Simulation summary

Crystal, Space group, Functional, Cell volume [Å³], Number of formula units Z
HfNbTiN3, P3m1, GGA-PBE, 64.91, 1